Simulation summary

crystal  space group  system  theory  remark  result
trigonal erbium oxysulphide  P$\bar{3}$m1  hole-type charge carriers  r²SCAN+SOC  -  highest power factor over relaxation time (300 K) 11 ×10¹⁰ W/(m K² s); highest power factor over relaxation time (600 K) 28 ×10¹⁰ W/(m K² s); highest power factor over relaxation time (900 K) 43 ×10¹⁰ W/(m K² s)
trigonal Sn$_{3}$SeS$_{2}$  P$\bar{3}$m1  electrons in the conduction band  HSE06+SOC  -  highest power factor over relaxation time (with a coefficient of at least 100 microvolt per K, 900 K) 63 ×10¹⁰ W/(m K² s)
monoclinic HfGe$_{2}$F$_{8}$  C2/m  electrons in the conduction band  r²SCAN+SOC  -  highest power factor over relaxation time (300 K) 19 ×10¹⁰ W/(m K² s); highest power factor over relaxation time (600 K) 33 ×10¹⁰ W/(m K² s); highest power factor over relaxation time (900 K) 38 ×10¹⁰ W/(m K² s)
CaMg2ZnF8  Cmmm  holes  HSE06+SOC  -  highest power factor over relaxation time (300 K) 39 ×10¹⁰ W/(m K² s); highest power factor over relaxation time (600 K) 45 ×10¹⁰ W/(m K² s); highest power factor over relaxation time (900 K) 44 ×10¹⁰ W/(m K² s)
monoclinic Hf$_{3}$SnO$_{8}$  P2  hole-type charge carriers  HSE06+SOC  -  highest power factor over relaxation time (300 K) 20 ×10¹⁰ W/(m K² s); highest power factor over relaxation time (600 K) 32 ×10¹⁰ W/(m K² s); highest power factor over relaxation time (900 K) 35 ×10¹⁰ W/(m K² s)
BaSrGaGeN  P21/m  holes  HSE06+SOC  -  highest power factor over relaxation time (300 K) 12 ×10¹⁰ W/(m K² s); highest power factor over relaxation time (600 K) 28 ×10¹⁰ W/(m K² s); highest power factor over relaxation time (900 K) 41 ×10¹⁰ W/(m K² s)
Th2N2S  P-3m1  electrons  HSE06+SOC  -  highest power factor over relaxation time (with a coefficient of at least 100 microvolt per K, 300 K) 3.3 ×10¹⁰ W/(m K² s); highest power factor over relaxation time (with a coefficient of at least 100 microvolt per K, 600 K) 20 ×10¹⁰ W/(m K² s)
cubic RhPSe  P2$_{1}$3  hole-type charge carriers  HSE06+SOC  -  highest power factor over relaxation time (300 K) 29 ×10¹⁰ W/(m K² s); highest power factor over relaxation time (600 K) 66 ×10¹⁰ W/(m K² s); highest power factor over relaxation time (900 K) 100 ×10¹⁰ W/(m K² s)
BiGaTeO6  P312  holes  r²SCAN+SOC  -  highest power factor over relaxation time (with a coefficient of at least 100 microvolt per K, 600 K) 24 ×10¹⁰ W/(m K² s)
pyrochlore scandium pyrosilicate  Fd$\bar{3}$m  electrons in the conduction band  HSE06+SOC  -  highest power factor over relaxation time (300 K) 26 ×10¹⁰ W/(m K² s); highest power factor over relaxation time (600 K) 36 ×10¹⁰ W/(m K² s); highest power factor over relaxation time (900 K) 39 ×10¹⁰ W/(m K² s)
tetragonal Ag$_{2}$CdGeO$_{4}$  I$\bar{4}$  hole-type charge carriers  r²SCAN+SOC  The undoped crystal's own electrons and holes change the coefficient by 10 μV/K or more up to 10²⁰ per cm³ at 300 K, up to 10²⁰ at 600 K and up to 10²¹ at 900 K, and the second set's often at heavier doping and lower temperature too. Those values, of which some even have their sign reversed, hang on the overlap, and on giving electrons and holes the same relaxation time. r2SCAN can close a real gap. HSE06 gives these bands a gap of 0.83 eV  highest power factor over relaxation time (300 K) 3.9 ×10¹⁰ W/(m K² s); highest power factor over relaxation time (600 K) 9.8 ×10¹⁰ W/(m K² s); highest power factor over relaxation time (900 K) 10 ×10¹⁰ W/(m K² s)
orthorhombic sodium aluminum tetrafluoride  Cmcm  electrons in the conduction band  HSE06+SOC  -  highest power factor over relaxation time (300 K) 3.2 ×10¹⁰ W/(m K² s); highest power factor over relaxation time (600 K) 8.9 ×10¹⁰ W/(m K² s); highest power factor over relaxation time (900 K) 16 ×10¹⁰ W/(m K² s)